DFT results

Calculations on NbGdNaKO5 [P4/nmm] with DFT-HSE06 yield a calculated min. direct gap of 4.73 eV.